* AgZnInTe₃ (I-42d, No. 122), carriers: electrons: HSE06 with spin-orbit coupling where it matters, at 300 K conduction-band DOS effective mass from HSE06 0.09 m_e
* lithium tantalate (LiTaO₃) (P2₁3, No. 198), free carriers (electrons): HSE06 + spin-orbit coupling Seebeck coefficient α for a doping density of 1e+18/cm³ at 600 K -784 μV K⁻¹, Seebeck coefficient α for a doping density of 1e+19/cm³ at 600 K -586 μV K⁻¹, Seebeck coefficient α for a doping density of 1e+20/cm³ at 600 K -388 μV K⁻¹, Seebeck coefficient α for a doping density of 1e+21/cm³ at 600 K -196 μV K⁻¹
* Hf₂Zr₂Se₅Te₃ (Pm, No. 6): HSE06+D3(BJ) average volume per atom 25.6 A^3/atom
* Sr2LuTaO6 (P21/c): r²SCAN magnitude of the Lu quadrupole coupling constant 218 MHz, Lu NQR frequency ν_NQR (highest line) 46.7 MHz, zz component of the Ta electric-field-gradient tensor in its principal axis system 2.87 ×10²¹ V/m², electric field gradient asymmetry η at the tantalum nucleus 0.67, magnitude of the Ta quadrupole coupling constant 220 MHz, Ta NQR frequency ν_NQR (highest line) 44.9 MHz
* ScHf₂TiN₄ (P2/m, No. 10): HSE06 theoretical bandgap 0.00 eV
* Ta₂NbV₃Mn₆ (Cmmm, No. 65): SG4 theoretical bandgap 0.00 eV
* CsNa₂P (Pmmn, No. 59): HSE06 theoretical minimum direct band gap 1.07 eV, theoretical band gap with SOC 0.98 eV
* Zn₂Si₂SbAs₃ (C2, No. 5): r2SCAN+rVV10 average volume per atom 22.6 A^3/atom
* K₅AuF₈ (I-4, No. 82): r2SCAN shifted to the HSE06 gap n_o(589 nm) 1.53, c-axis refractive index at 589 nm 1.43
* Ba₄PbTi₃O₁₂ (Im-3m, No. 229): r²SCAN occupation n_5p per Ba atom 5.9, normalized first moment of the occupied Ba 5p projected density of states about the VBM -10.27 eV, occupation n_6s per Pb atom 0.8, normalized first moment of the occupied Pb 6s projected density of states about the VBM -7.66 eV, occupation n_6p per Pb atom 0.9, normalized first moment of the occupied Pb 6p projected density of states about the VBM -4.16 eV
* NiAu₆Zn₅ (Immm, No. 71): r²SCAN unscreened free-carrier plasma energy ħω_p 7.10 eV, smallest eigenvalue of the unscreened plasma frequency tensor 6.79 eV, plasmonic FOM (−Re ε/Im ε) at 633 nm 1.4, α_s (opaque sample) 23 %, fraction of daylight transmitted by a 10-nm-thick film 30 %, hyperbolic spectral bandwidth Δ(ħω) 0.00 eV
* In₂ZrF₁₁ (Ibam, No. 72): r²SCAN d ln M/d ln V 0.04, bulk modulus of elasticity 92.8 GPa